Computed values

With r2SCAN+rVV10, we obtain for Rb3Li2PbCl9 in P-3m1 an effective mass of holes in the a–b plane of 2.0 mₑ and a hole effective mass along c of 36 mₑ.
With r2SCAN+rVV10, we obtain for C14H40N6O16 in P-1 a hole effective mass at 14° from [110] of 14 mₑ.
With r2SCAN+rVV10, we obtain for NaLiThBr₆ in P-31c, trigonal an effective mass of holes in the a–b plane of 11 mₑ and a hole effective mass along c of 2.4 mₑ.
With r2SCAN+U, we obtain for Ba₂VO₄ in P2₁/c, monoclinic a hole effective mass along the b axis of 12 mₑ, a hole eff. mass (20° from bc-plane normal) of 22 mₑ and a hole eff. mass (20° from c) of 42 mₑ.
With r2SCAN+rVV10, we obtain for C₄H₁₈Cl₄MnN₈O₄ in P2₁/c, monoclinic an a-axis hole mass m_h,a of 10 mₑ.
With DFT-r2SCAN, we obtain for Ba₃Al₂HfO₈ in P-3m1, trigonal an effective mass of holes in the a–b plane of 4.0 mₑ and a hole effective mass along c of 4.5 mₑ.
With DFT-r2SCAN, we obtain for KNaCmF₆ in P-3, trigonal an effective mass of holes in the a–b plane of 10 mₑ.
Calculations on NbVO₄ in P2₁/c, monoclinic with r2SCAN+U yield a hole effective mass m_h* normal to the (001) plane of 11 mₑ, a hole effective mass along the b axis of 14 mₑ and an a-axis hole mass m_h,a of 16 mₑ.
Calculations on Pb₂(IO₃)(PO₄) in P2₁/c, monoclinic with DFT-r2SCAN yield a hole effective mass m_h* at 6° from [100] of 2.3 mₑ, a hole effective mass along the b axis of 4.6 mₑ and a hole effective mass m_h* at 6° from the (001) normal of 17 mₑ.
Calculations on C₆H₈FeN₈O₂S₂ in C2/c, monoclinic with r2SCAN+rVV10 yield an a-axis hole mass m_h,a of 24 mₑ and a hole effective mass along the b axis of 32 mₑ.
With r2SCAN+U, we obtain for FeAl₂TeO₈ in Cmmm, orthorhombic an a-axis hole mass m_h,a of 1.3 mₑ, a hole effective mass along the b axis of 1.6 mₑ and a hole effective mass along c of 1.9 mₑ.
Calculations on RbCuCl₄ in C2/c, monoclinic with r2SCAN+rVV10 yield a hole effective mass along the b axis of 6.0 mₑ, a hole effective mass m_h* at 2° from [100] of 10 mₑ and a hole effective mass m_h* at 2° from the (001) normal of 17 mₑ.
With r2SCAN+rVV10, we obtain for SrBi₂S₄ in Cmcm, orthorhombic a hole effective mass along c of 0.36 mₑ, an a-axis hole mass m_h,a of 0.92 mₑ and a hole effective mass along the b axis of 1.9 mₑ.
With DFT-r2SCAN, we obtain for SrCaSmBiO₆ in P-1, triclinic a [1−11] hole mass of 1.7 mₑ, a [1−1−1] hole mass of 2.4 mₑ and a hole effective mass at 3° from [110] of 23 mₑ.
Calculations on ZnSnSi₄O₁₀ in P4/ncc, tetragonal with DFT-r2SCAN yield an effective mass of holes in the a–b plane of 3.9 mₑ and a hole effective mass along c of 3.9 mₑ.
Calculations on IO₂ (iodine dioxide) in P2₁/c, monoclinic with r2SCAN+rVV10 yield a hole eff. mass (12° from c) of 0.80 mₑ, a hole effective mass along the b axis of 1.2 mₑ and a hole eff. mass (12° from bc-plane normal) of 1.3 mₑ.
Calculations on FrGdCdSe3 in Cmcm with r2SCAN+rVV10 yield an a-axis hole mass m_h,a of 0.45 mₑ, a hole effective mass along c of 1.8 mₑ and a hole effective mass along the b axis of 3.8 mₑ.
With r2SCAN+rVV10, we obtain for C₁₀H₈Cl₂I₂N₂Pt in C2/c, monoclinic a hole effective mass along the b axis of 7.4 mₑ.
With DFT-r2SCAN, we obtain for Cs₃Tm(PO₄)₂ in P-3m1, trigonal an effective mass of holes in the a–b plane of 7.2 mₑ and a hole effective mass along c of 3.7 mₑ.
With r2SCAN+rVV10, we obtain for PtTiS₄ in C2/m, monoclinic a hole effective mass m_h* at 2° from [100] of 0.36 mₑ, a hole effective mass along the b axis of 2.1 mₑ and a hole effective mass m_h* at 2° from the (001) normal of 3.9 mₑ.
Calculations on RbZn₄As₃ in R-3m, rhombohedral with DFT-r2SCAN yield an effective mass of holes in the a–b plane of 0.34 mₑ and a hole effective mass along c of 2.6 mₑ.
With r2SCAN+rVV10, we obtain for (NH₄)₂MoS₄ in Pnma, orthorhombic a hole effective mass along the b axis of 1.1 mₑ, a hole effective mass along c of 2.3 mₑ and an a-axis hole mass m_h,a of 10 mₑ.
With DFT-r2SCAN, we obtain for Na₂DyPuO₆ in R3, rhombohedral an effective mass of holes in the a–b plane of 4.2 mₑ and a hole effective mass along c of 3.7 mₑ.
Calculations on ordered ZnSnAs₁.₅P₀.₅ in C2, monoclinic with r2SCAN+rVV10 yield a hole effective mass m_h* at 19° from [100] of 0.23 mₑ, a hole effective mass along the b axis of 0.36 mₑ and a hole effective mass m_h* at 19° from the (001) normal of 0.80 mₑ.